First-principles data

Within vdW-DF-cx, BiBr<sub>3</sub> (C2/m) is found to have a volume of the unit cell (16 atoms) of 575.2 Å³.